First-principles data

Ti3Sb in Pm-3n by PET-OMAD-S (machine-learned potential) => G_VRH 36.01 GPa, Young's modulus (Voigt–Reuss–Hill average) 97.48 GPa, stiffness matrix element C11 191.2 GPa, stiffness matrix element C12 70.57 GPa, stiffness matrix element C44 25.16 GPa, ν (Hill average) 0.353